Calculated properties

crystal	method	remark	smallest HSE06 direct gap between the first and second conduction bands near the band edge [eV]
cubic spinel zinc indate	HSE	or more	3